Calculated properties

Within hybrid DFT (HSE06), Tl₂Mn(SeO₄)₂·6H₂O [P2₁/c, No. 14] is found to have a computed minimum direct band gap of 4.37 eV and a computed E_gap with SO coupling of 4.22 eV.